Calculated properties

According to r2SCAN+rVV10, LiLuTeS in P3m1 has a volume per atom of 25.2 Å^3/atom.